DFT results

Formula & Symmetry & Method & Result \\
\hline
D019 Fe3Ge & P63/mmc & r2SCAN & volume of the conventional unit cell 98.08 Å³; number of formula units Z 2; volume per atom 12.26 Å³ \\
Sn$_{2}$ZrHfO$_{8}$ & Immm & MACE-MPA-0 (machine-learned potential) & unit-cell volume 308.9 Å³; number of formula units Z 2; volume per atom 12.87 Å³ \\
Ca2Sc2O5 & C2/m & PBEsol & conventional cell volume (Z = 2) 229.6 Å³; volume per atom 12.75 Å³ \\
MoMgCl$_{6}$ & R-3 & r2SCAN & unit-cell volume (hexagonal axes) 549.7 Å³; number of atoms in the cell 24 \\
CoCrS2 & R-3m & PBE & unit cell volume (hexagonal axes, 12 atoms) 173.0 Å³ \\
LiK$_{2}$Sb$_{3}$O$_{9}$ & C2/c & r2SCAN & volume of the conventional unit cell 1699 Å³; number of formula units Z 8 \\
Cr$_{4}$Nb$_{9}$Ta$_{3}$ & Pm-3m & PET-OMat-S (machine-learned potential) & conventional cell volume 266.6 Å³; number of formula units Z 1; volume per atom 16.66 Å³ \\
monoclinic perovskite NiPrO$_{3}$ & - & HSE06 & unit cell volume 223.6 Å³; number of atoms in the cell 20 \\
C$_{6}$H$_{3}$Cl$_{3}$ & C2/c & PET-OMAD-S+D3(BJ) (machine-learned potential) & cell volume 661.1 Å³; number of atoms in the cell 48 \\
Sn$_{2}$Eu$_{3}$Se$_{2}$Te$_{3}$ & C2/m & MACE-MPA-0 (machine-learned potential) & unit-cell volume (20 atoms) 644.2 Å³ \\
Ir$_{2}$WTi$_{3}$ & Cmmm & r2SCAN & unit cell volume 180.5 Å³; number of atoms in the cell 12 \\
Na$_2$CaSnS$_4$ & I$\bar{4}$, tetragonal & r2SCAN & unit cell volume 459.2 Å³; number of atoms in the cell 16 \\